First-principles data

[r2SCAN meta-GGA] Cd2BeO3 (space group Pca21): conventional cell volume = 531.8 Å³, number of atoms in the cell = 48, volume per atom = 11.08 Å³
[PET-OMat-S (machine-learned potential)] Fe2Cu4AlIn7 (space group C2): conventional cell volume = 508.3 Å³, number of formula units Z = 2
[HSE06+D3] Sb2OTe2 (space group P4/nmm): unit-cell volume (Z = 2) = 245.7 Å³
[BEEF-vdW] CrPt2Zn (space group P4/mmm): unit cell volume = 58.96 Å³, number of formula units Z = 1
[HISS] SrCdAl4 (space group Cmmm): cell volume V (Z = 2) = 268.9 Å³, volume per atom = 22.41 Å³
[HSE06 hybrid DFT] Cs2MgF4 (space group I4/mmm): unit cell volume = 264.7 Å³, number of formula units Z = 2
[r2SCAN meta-GGA] K2NiF4-type Rb2ZnF4 (space group I4/mmm): unit cell volume = 233.5 Å³, number of formula units Z = 2, volume per atom = 16.68 Å³
[DFT (PBEsol)] CaCePd2As2 (space group Pmma): cell volume = 243.2 Å³, number of formula units Z = 2, volume per atom = 20.26 Å³
[DFT-LDA] TaTiCo6 (space group P4/mmm): volume of the unit cell (8 atoms) = 87.92 Å³
[r2SCAN meta-GGA] ThAl4C4 (space group I4/m): conventional cell volume (Z = 2) = 225.4 Å³
[SevenNet-l3i5 (machine-learned potential)] Ti2WN3 (space group Immm): volume of the unit cell = 118.1 Å³, number of formula units Z = 2, volume per atom = 9.844 Å³
[r2SCAN meta-GGA] AlB3N3Sb (space group Cm): unit cell volume = 198.8 Å³, number of atoms in the cell = 16
[DFT (PBEsol)] NbIr3 (space group Pm-3m): unit cell volume = 58.51 Å³, number of atoms in the cell = 4
[PBE+D3(BJ)] Sn5S3Se7 (space group Cm): volume of the unit cell = 737.8 Å³, number of formula units Z = 2
[optB88-vdW] Cs2SeI6 (space group Fm-3m): cell volume V = 1563 Å³, number of formula units Z = 4, volume per atom = 43.41 Å³
[r2SCAN meta-GGA] In5AlO4 (space group R-3m): unit cell volume (hexagonal axes, 60 atoms) = 989.4 Å³